vdW-DF3-opt1 gives LaIr₂B₂C in I4/mmm, no. 139 a volume of the unit cell of 156.3 Å³ and a number of formula units Z of 2.
rVV10 gives LaIBr in P2₁/m, no. 11 a volume of the unit cell (6 atoms) of 222.8 Å³.
r²SCAN+SOC predicts that tetragonal YSi₂ has a volume of the unit cell (12 atoms) of 230.1 Å³.
SOGGA predicts that Sc₂IrNi₂Pt in C2/m, no. 12 has a volume of the unit cell of 177.3 Å³ and a number of formula units Z of 2.
AM05 predicts that TaIrSi in F-43m, no. 216 has a volume of the unit cell of 204.2 Å³ and a number of atoms in the cell of 12.
PBEsol predicts that Hf₂IrPtCu₂Al₂ in Fmm2, no. 42 has a volume of the unit cell of 982.5 Å³ and a number of atoms in the cell of 64.
r2SCAN gives Sr₃Ca₅Ru₂N₈ in P1, no. 1 a volume of the unit cell of 291.6 Å³, a number of formula units Z of 1 and a volume per atom of 16.20 Å³.
r2SCAN predicts that FeBe₃ in Pmmn, no. 59 has a volume of the unit cell of 66.08 Å³ and a number of formula units Z of 2.
MACE-MPA-0 (machine-learned potential) gives Li2O in Pn-3m a volume of the unit cell (Z = 2) of 76.27 Å³.
r2SCAN gives DyOsB₂ in Pnma, no. 62 a volume of the unit cell of 197.9 Å³, a number of formula units Z of 4 and a volume per atom of 12.37 Å³.
PBE+D3(BJ) predicts that Al₈Se₇S in P3m1, no. 156 has a volume of the unit cell of 385.4 Å³ and a number of formula units Z of 1.
MS-PBEl gives Cu2Ga in P-3m1 a volume of the unit cell of 75.44 Å³, a number of formula units Z of 2 and a volume per atom of 12.57 Å³.
r2SCAN predicts that InGa₃N₃As in Amm2, no. 38 has a volume of the unit cell of 238.3 Å³ and a number of formula units Z of 2.
r2SCAN predicts that K₂CoCrS₄ in C2, no. 5 has a volume of the unit cell of 393.3 Å³ and a number of atoms in the cell of 16.
r2SCAN gives Rb₂TcClF₅ in I4mm, no. 107 a volume of the unit cell (Z = 2) of 356.6 Å³.
r2SCAN predicts that Sr₂NCl in R-3m, no. 166 has a volume of the unit cell (hexagonal axes, 12 atoms) of 276.4 Å³.